Computed values

Li$_3$Cu$_3$Ni$_2$O$_8$ (space group R-3m) (start: HSE06) was studied in G0W0 from HSE06, where its E$_g$ (G0W0/HSE06) equals 2.21 eV, its minimum direct quasiparticle gap within a single spin channel (G_0W_0, HSE06 starting point) equals 2.22 eV and its exchange splitting of the valence band maximum from G0W0 on top of HSE06 equals 0.00 eV.